Simulation summary

| crystal | space group | functional | remark | result |
|---|---|---|---|---|
| Pt3P4 | P2_1/c | r2SCAN+rVV10 | - | magnetic moment 0.00 μB per formula unit |
| Ca3NbFe2S9 | P-3m1 | r²SCAN | another spin order may be lower | net magnetic moment 8.35 μB per formula unit |
| Hg2SbF6 | P-1 | r2SCAN+rVV10 | - | net moment per formula unit 0.00 μB |
| Y2TlTe | Cmcm | r2SCAN+rVV10 | - | magnetic moment 0.00 μB/formula unit |
| CaZn15S16 | Pm | r2SCANh | - | net magnetisation per formula unit 0.00 Bohr magnetons |
| FeCo2CSn | P4/mmm | DFT-LDA | - | total magnetic moment per formula unit 0.00 μB |
| YSe5 | Cmcm | r2SCAN+rVV10 | - | net magnetisation 0.00 μB per formula unit |
| NF3 | R3c | rev-vdW-DF2 | - | net magnetic moment 0.00 μB per formula unit |
| magnesium hafnate | R-3 | HSE | - | total magnetic moment 0.00 μB per formula unit |
| Sc2S | Pnma | r²SCAN | - | total spin moment 0.42 μB/formula unit |
| zinc silicate phase III | - | HSE | - | magnetic moment 0.00 μB/formula unit |
| ScAlP2 | Pmn2_1 | r2SCAN+rVV10 | - | total magnetic moment 0.00 μB/formula unit |
| CsTa(PO4)2 | C2/m | r²SCAN | - | net magnetisation 0.00 μB per formula unit |
| Ac2NiTcO6 | P4/mmm | r2SCAN+U | - | net moment 0.00 μB/formula unit |
| La5As4Se | Immm | r2SCAN+rVV10 | - | total spin moment 0.00 μB/formula unit |
| Y4FePd | C2/c | r²SCAN | - | net magnetisation per formula unit 0.00 Bohr magnetons |